{"compound": "Sr5Ni2", "space_group": "C2/c", "method": "r2SCAN", "calculated Eg [eV]": 0.00}
{"compound": "CaBi", "space_group": "P63/mmc", "system": "+1.6% biaxial strain in the (0001) plane", "method": "r2SCAN+SOC", "calculated Eg [eV]": 0.00}
{"compound": "Li5AsO", "space_group": "Pnma", "method": "HSE06", "calculated Eg [eV]": 2.33}
{"compound": "KPb2Cl5", "space_group": "P21/c", "system": "on the r2SCAN+rVV10 structure", "method": "G₀W₀@r2SCAN", "remark": "it relaxed far from the starting structure", "calculated Eg [eV]": 5.63, "measured": "band gap = 4.79 eV (monoclinic)"}
{"compound": "chalcopyrite BeSnN2", "method": "HSE06", "calculated Eg [eV]": 2.45}
{"compound": "MgInAlTe4", "space_group": "#82", "method": "r2SCAN", "calculated Eg [eV]": 1.81}
{"compound": "CsKIn2O2", "space_group": "#8", "method": "HSE06", "calculated Eg [eV]": 1.24}
{"compound": "Mg2Cd2ZnS5", "space_group": "#44", "method": "PBEsol", "calculated Eg [eV]": 1.92}
{"compound": "LiCeBe2H8", "space_group": "#147", "method": "HSE06", "calculated Eg [eV]": 3.39}
{"compound": "YTiPt6", "space_group": "#123", "system": "[110], [001] shear strain component = +1.12%", "method": "r2SCAN+SOC", "calculated Eg [eV]": 0.00}
{"compound": "SrAg2Te2", "space_group": "#164", "method": "r2SCAN+rVV10", "calculated Eg [eV]": 1.38}
{"compound": "NaGaBr2", "space_group": "P4/mmm", "method": "HSE06", "calculated Eg [eV]": 1.83}
{"compound": "VSb3Se8", "space_group": "#166", "method": "HSE06", "calculated Eg [eV]": 0.00}
{"compound": "LiCo2GaO4", "space_group": "#121", "method": "HSE06", "calculated Eg [eV]": 2.91}
{"compound": "Zn3GaO3N", "space_group": "#156", "method": "HSE06", "calculated Eg [eV]": 2.36}
{"compound": "NaReBr6", "space_group": "#12", "method": "HSE06", "calculated Eg [eV]": 0.45}